Simulation summary

Ti4NbIr5 [P4/mmm] was studied in DFT-r2SCAN, where its reflectance (λ = 450 nm) equals 58 %, its reflectance (λ = 550 nm) equals 56 %, its reflectance (λ = 633 nm) equals 55 % and its reflectance (λ = 650 nm) equals 55 %. Within r2SCAN with HSE06 band edges, Mg on La's site in Ba2LaAg5S6 [C2/m] (remark: further charges may be stable) is found to have a trap level Et − Ev (+/−) of 0.13 eV and a trap depth Ec − Et (+/−) of 2.12 eV. Within DFT-HSE06, the 2p3/2 core orbital of zinc in Zn2SeS [R3m, no. 160] is found to have an electron binding energy with the valence band edge Ev taken as zero of 1018.27 eV. Ni2AuSn4 [R-3m, no. 166] was studied in DFT-r2SCAN, where its absorption cross section per particle volume (C_abs/V) for a small sphere immersed in water, 400 to 700 nm equals 12 μm²/μm³ and its absorption cross section per particle volume (C_abs/V) for a small sphere immersed in water, 700 to 1350 nm equals 4.3 μm²/μm³. Within r2SCAN+U, ZnNi2O4 [I41/a] (at 600 K) is found to have a lattice thermal conductivity κL of 9.7 W/mK, a lattice contribution to thermal conductivity in the isotopically pure limit of 9.8 W/mK, a phonon thermal conductivity κph in grains of size 100 nm of 6.4 W/mK, a phonon thermal diffusivity Dph of 2.5 mm²/s, a volumetric heat capacity at constant volume of 3.89 MJ/(m³ K) and a heat-capacity-weighted anharmonic linewidth-to-frequency ratio in percent of 2.4. Within DFT-PBEsol, CaCu2Al [R-3m, no. 166] is found to have a wavenumber of the lowest-lying optical phonon at the Brillouin zone centre (negative if imaginary) of 116.0 cm⁻¹. C10H14Cu2I2N4Se2 [P21/c, no. 14] was studied in r2SCAN+rVV10, where its formation energy equals -0.07 eV per atom. Within DFT-r2SCAN, AlTa4Se8 [F-43m, no. 216] is found to have a volume per atom of 21.9 A^3/atom. a (110)-oriented L21 Ni2FeGa surface (top layer Ni2FeGa, then Ni2FeGa) was studied in DFT-r2SCAN, where its magnetic moment within the atomic spheres of the uppermost Ni atoms equals 0.57 μ_B and its magnetic moment within the atomic spheres of the uppermost Fe atoms equals 3.26 μ_B. Si in dilute solid solution in L12 Ni3Pt was studied in DFT-r2SCAN (remark: it replaces Ni; with a chemical potential of -0.05 eV for the replaced atom), where its heat of solution with respect to the pure elemental solute equals -1.42 eV. Pt3TeS3Se2 [P3m1] (-3% biaxial strain in the (0001) plane, other dimensions held) was studied in DFT (LDA), where its electronic density of states near the Fermi level (within about 0.2 eV) equals 0.225 states/eV per atom. LaPdGaN [P4/nmm] was studied in DFT-PBEsol, where its volume per atom equals 17.1 A^3/atom.